crystal, method, remark, log10 of the doping limit in cm⁻³
"phosphorus-doped ZnTe with a dopant concentration of 10^17.25 cm⁻³, annealed at 400 °C after growth at 930 °C, an anion share of 0.6 and a hydrogen partial pressure of 10^0 bar", VASP (PBEsol with hybrid band edges), "in holes, at the solubility limit", 18.91
sample of CdTe grown at 800 °C (anion share 1) with 10^19.5 Cu and 10^19 S dopant atoms per cubic centimeter, HSE (33% exact exchange) defect energies in mass action, "in holes, at the solubility limit", 19.43
"GaAs + 40% GaP (dopants: Be 10^17.9/cm³ and Sb 10^20.5/cm³, growth conditions: 1000 °C and anion share 0.5)", VASP (PBEsol with hybrid band edges), "in holes, at the solubility limit", 19.87
"ZnTe with As impurities at 10^19.9 cm⁻³, grown at 1000 °C under conditions corresponding to 0.2 on a scale from anion-poor (0) to anion-rich (1)", our DFT code (r2SCAN), "in holes, at the solubility limit", 20.50
"zinc-doped GaAs with a dopant concentration of 10^18.1 cm⁻³, annealed at 500 °C after growth at 750 °C, an anion share of 0 and a hydrogen partial pressure of 10^−2 bar", VASP (PBEsol with hybrid band edges), "in holes, at the solubility limit", 19.05
"GaSb with Cd impurities at 10^19 cm⁻³, grown at 400 °C under conditions corresponding to 0.65 on a scale from anion-poor (0) to anion-rich (1)", HSE (33% exact exchange) defect energies in mass action, "in holes, at the solubility limit", 19.53
"SnSe with Ag impurities at 10^19.04 cm⁻³, grown at 300 °C under conditions corresponding to 1 on a scale from anion-poor (0) to anion-rich (1)", VASP (PBEsol), "in holes, at the solubility limit", 19.58
"SnSe with Na impurities at 10^20.4 cm⁻³, grown at 700 °C under conditions corresponding to 0.7 on a scale from anion-poor (0) to anion-rich (1)", VASP (PBEsol with hybrid band edges), "in holes, at the solubility limit", 20.33
"Ge with 35% Si, doped with 10^19.5 cm⁻³ Ga, grown at 900 °C", VASP (PBEsol), "in holes, at the solubility limit", 20.81
"GaSb with Zn impurities at 10^20.15 cm⁻³, grown at 700 °C under conditions corresponding to 0.75 on a scale from anion-poor (0) to anion-rich (1)", VASP (PBEsol), "in holes, at the solubility limit", 20.75
"ZnTe with a ZnSe content of 11% and phosphorus doping of 10^17.87 cm⁻³, for a growth temperature of 1000 °C and an anion share of 0.27", HSE (33% exact exchange) defect energies with mass action, "in holes, at the solubility limit", 19.13
"GaSb with Be impurities at 10^20.68 cm⁻³, grown at 700 °C under conditions corresponding to 0.92 on a scale from anion-poor (0) to anion-rich (1)", HSE (33% exact exchange) defect energies in mass action, "in holes, at the solubility limit", 20.20